Computed values

Task: estimate the r2SCAN, harmonic, at constant volume result for Sc$_{7}$Pd$_{3}$H$_{8}$ (P4/mmm) (element: H).
Answer: harmonic heat capacity at 298 K by r2SCAN 261 J/(mol K)

Task: estimate the r2SCAN, harmonic, at constant volume result for NaGa$_{3}$N$_{3}$H (P3m1).
Answer: harmonic heat capacity at 298 K by r2SCAN 136.8 J/(mol K)

Q: What does r2SCAN, harmonic, at constant volume give for zincite (zinc oxide) (ZnO)?
A: The harmonic heat capacity at 298 K by r2SCAN is 39.8 J/(mol K).
Experiment gives ZnO (P63mc) a heat capacity of 40.25 J/(mol K) (zincite, 298 K).

Q: What does r2SCAN, harmonic, at constant volume give for Sc$_{3}$Se$_{4}$ (Cmmm)?
A: The harmonic heat capacity at 298 K by r2SCAN is 164.5 J/(mol K).

Task: estimate the r2SCAN, harmonic, at constant volume result for Nb$_{3}$Al$_{2}$C (P4$_{1}$32).
Answer: harmonic heat capacity at 298 K by r2SCAN 125.4 J/(mol K)

Q: What does r2SCAN+rVV10, harmonic, at constant volume give for weberite calcium pyroantimonate (Ca2Sb2O7)?
A: The harmonic heat capacity at 298 K by r2SCAN is 207 J/(mol K).

Q: What does r2SCAN, harmonic, at constant volume give for LiNbO3-type magnesium metastannate (MgSnO3)?
A: The harmonic heat capacity at 298 K by r2SCAN is 92.5 J/(mol K).

Q: What does r2SCAN+rVV10, harmonic, at constant volume give for Zr$_{3}$Ag$_{4}$Zn$_{2}$ (Cccm)?
A: The harmonic heat capacity at 298 K by r2SCAN is 215.1 J/(mol K).

Q: What does r2SCAN, harmonic, at constant volume give for Li$_{2}$Mo$_{3}$S$_{4}$ (P1)?
A: The harmonic heat capacity at 298 K by r2SCAN is 194.4 J/(mol K).

Task: estimate the r2SCAN, harmonic, at constant volume result for Sc2Mo3O12 (Pbcn).
Answer: harmonic heat capacity at 298 K by r2SCAN 314 J/(mol K)

Task: estimate the r2SCAN+rVV10, harmonic, at constant volume result for In8As7P (F-43m).
Answer: harmonic heat capacity at 298 K by r2SCAN 378 J/(mol K)

Task: estimate the r2SCAN, harmonic, at constant volume result for Ag$_{4}$Cd$_{2}$Al$_{3}$ (R3m).
Answer: harmonic heat capacity at 298 K by r2SCAN 215.1 J/(mol K)

Q: What does r2SCAN, harmonic, at constant volume give for Mn$_{2}$Pd$_{3}$CuIn$_{2}$ (R3m)?
A: The harmonic heat capacity at 298 K by r2SCAN is 192.0 J/(mol K).

Q: What does r2SCAN, harmonic, at constant volume give for PrNi$_{2}$Si$_{2}$ (I4/mmm) (element: Ni)?
A: The harmonic heat capacity at 298 K by r2SCAN is 113.0 J/(mol K).

Task: estimate the r2SCAN, harmonic, at constant volume result for LuNbC$_{2}$ (R$\bar{3}$m).
Answer: harmonic heat capacity at 298 K by r2SCAN 76.8 J/(mol K)

Q: What does r2SCAN, harmonic, at constant volume give for alpha-ThSi2-type LaSi2 (I41/amd)?
A: The harmonic heat capacity at 298 K by r2SCAN is 68.1 J/(mol K).